With Boltzmann equation in r2SCAN+rVV10, with Li's mass set to 108, we obtain for Li2MgSiS4 [Pmn21, no. 31] (temperature: 300, mass of: Li, mass: 108.0) a Tr(κph)/3 at T = 300 K from the phonon Boltzmann equation at the r2SCAN level, with one atomic species assigned a different mass of 4.16 W/(m K), a r2SCAN Boltzmann-transport lattice thermal conductivity κl along the best-conducting direction at 300 K after mass substitution on one element of 4.87 W/(m K), a r2SCAN BTE phonon thermal conductivity κph in the direction of poorest heat conduction at 300 K, with one element assigned a different mass of 3.18 W/(m K), a lattice thermal conductivity anisotropy κ_max/κ_min at 300 K with one element's mass changed (BTE, r2SCAN) of 1.53, an isotopically pure average lattice thermal conductivity at 300 K (r2SCAN, BTE, one element's mass changed) of 4.34 W/(m K) and an average frequency-normalised phonon broadening at 300 K from Boltzmann transport in r2SCAN with a modified mass for one element of 1.80 %.
With r2SCAN+rVV10, we obtain for the (10-1) surface of La6P5F [C2/m] (ending in La6P5F over La6P5F) a surface relaxation Δz of the outer P atoms (relative to the slab center, outward positive) of 0.03 Å and a surface relaxation Δz of the outer F atoms (relative to the slab center, outward positive) of -0.33 Å.
With r²SCAN, we obtain for SrIrZn2 [R3m, no. 160] a CIELAB lightness L* of 79, a CIELAB a* of 2, a colour coordinate b* of -1 and a chroma (C*ab) of 2.
Calculations on Li3MgAl2 [I41/amd, no. 141] with r2SCAN+rVV10 yield a bulk modulus B0 of 40 GPa.